hafnium tin oxide (Hf3SnO8) (Cmmm) by CHGNet 0.3.0 (machine-learned potential) -> unit cell volume (Z = 2) 263.5 Å³, volume per atom 10.98 Å³
ZrCuSn (Pnma) by PET-OMAD-S (machine-learned potential) -> unit cell volume (Z = 4) 217.9 Å³, volume per atom 18.15 Å³
intermetallic GdSn2 (Cmcm) by DFT (r2SCAN) -> unit cell volume 321.6 Å³, number of atoms in the cell 12
intermetallic CaIrSn3 (I4mm) by PET-OMat-S (machine-learned potential) -> unit cell volume (10 atoms) 259.3 Å³
intermetallic AgNiSn2 (P-3m1) by DFT (LDA) -> unit cell volume 75.54 Å³, number of atoms in the cell 4
Bi2TeO6 (P2_1/c) by DFT (r2SCAN) -> unit cell volume 238.9 Å³, number of atoms in the cell 18
Rb2AsPSe6 (Imm2) by MS2 -> unit cell volume 652.5 Å³, number of atoms in the cell 20
GdBi3O4Br4 (P4mm) by r2SCAN+rVV10 -> unit cell volume (Z = 1) 248.4 Å³
Li3NbO4 (trilithium niobate) (C2/m) by r2SCAN+rVV10 -> unit cell volume 339.2 Å³, number of atoms in the cell 32, volume per atom 10.60 Å³
thallium niobium oxide (Tl3NbO4) (Imm2) by DFT (r2SCAN) -> unit cell volume 342.7 Å³, number of formula units Z 2
RbBC7 (Amm2) by revPBE+D3(BJ) -> unit cell volume (18 atoms) 252.3 Å³
lanthanum yttrium selenide (La3YSe4) (Pm-3m) by DFT (LDA) -> unit cell volume 206.4 Å³, number of atoms in the cell 8
As2Se (P-3m1) by r2SCAN+D4 -> unit cell volume 207.0 Å³, number of formula units Z 3
zinc beryllium chloride (ZnBe2Cl6) (Ccce) by r2SCAN+rVV10 -> unit cell volume (Z = 4) 745.9 Å³, volume per atom 20.72 Å³
TiTeSe (P2_1/m) by r2SCAN+rVV10 -> unit cell volume (Z = 2) 151.0 Å³
intermetallic Ti2In (Cmcm) by DFT (PBEsol) -> unit cell volume 214.9 Å³, number of atoms in the cell 12
intermetallic CuNi2Co (P4/mmm) by DFT (PBEsol) -> unit cell volume (4 atoms) 42.53 Å³, volume per atom 10.63 Å³
hafnium tungsten nitride (HfWN) (Cm) by DFT (PBE) -> unit cell volume 245.3 Å³, number of formula units Z 6
calcium manganese oxide (CaMnO2) (Pmmn) by r2SCAN+U -> unit cell volume 98.40 Å³, number of atoms in the cell 8
magnesium zinc tin oxide (MgZnSn2O6) (R3) by DFT (PBE) -> unit cell volume (hexagonal axes) 354.1 Å³, number of formula units Z 3
barium scandium titanium oxide (Ba5ScTi4O15) (Cm) by DFT (r2SCAN) -> unit cell volume (Z = 2) 666.5 Å³
beta′-diarsenic tritelluride by r2SCAN+D4 -> unit cell volume (40 atoms) 1158 Å³, volume per atom 28.95 Å³
Sn2ReWS6Se2 (Cm) by r2SCAN+D3(BJ) -> unit cell volume 509.4 Å³, number of atoms in the cell 24
PtSi (platinum monosilicide) (C2/m) by N12 -> unit cell volume (Z = 8) 243.8 Å³
sodium palladium sulfide (Na2PdS2) (Immm) by r2SCAN+rVV10 -> unit cell volume 193.4 Å³, number of atoms in the cell 10, volume per atom 19.34 Å³
indium vanadium molybdenum oxide (InVMo2O8) (P-3m1) by r2SCAN+U -> unit cell volume 203.6 Å³, number of formula units Z 1
intermetallic Fe7Ni5 (P4/mmm) by DFT (r2SCAN) -> unit cell volume (12 atoms) 135.8 Å³, volume per atom 11.32 Å³
intermetallic CuZn3Ga (Cmcm) by DFT (r2SCAN) -> unit cell volume 285.6 Å³, number of atoms in the cell 20, volume per atom 14.28 Å³
K2NiF4-type Sr2HfO4 by DFT (r2SCAN) -> unit cell volume 212.3 Å³, number of atoms in the cell 14
SrBi2O6 (P-31m) by SevenNet-0+D3(BJ) (machine-learned potential) -> unit cell volume (9 atoms) 145.6 Å³
tantalum niobium carbide (TaNb5C6) (C2/m) by DFT (r2SCAN) -> unit cell volume (Z = 2) 269.5 Å³, volume per atom 11.23 Å³
perovskite strontium tin oxide (Pnma) by SevenNet-l3i5 (machine-learned potential) -> unit cell volume (20 atoms) 275.6 Å³